- CoNbTe2 (cobalt niobium telluride) (space group P3m1, #156): r2SCAN+rVV10 nearest neighbours (Co–Nb) 2.45 Å, nearest neighbours (Co–Te) 2.51 Å
- intermetallic LaYScMg (space group F-43m, #216): r²SCAN wavelength (dip in reflectance) 550 nm, reflectance (dip in reflectance) 55 %
- Sr2YScSe4 (strontium yttrium scandium selenide) (space group P2/m, #10): r2SCAN+rVV10 elastic constant (C46) 21.2 GPa
- AgNb2F11 (silver niobium fluoride) (space group Ibam, #72): r²SCAN density 3.93 g/cm³
- CdGaSn2 (space group P4/mmm), on the lattice of InGaSn2: r2SCAN+D3(BJ) (remark: doubtful: it relaxed to a cell whose proportions differ from the given one's by over 8%) density of states within about 0.2 eV of the Fermi level 0.448 states/eV per atom, mean Fermi velocity 10.72 10⁵ m/s
- KPtS2O9 (space group P-1, #2): r²SCAN volume 13 Å³/atom
- Sr2Pt4Ge3As (space group P-4m2, #115): r²SCAN resistivity times mean free path along worst axis 74.7 ×10⁻¹⁶ Ω m²
- Rb3U3Ge2O13 (space group P-62c, #190): r2SCAN+U energy above hull 0.0 meV/atom, density 6.19 g/cm³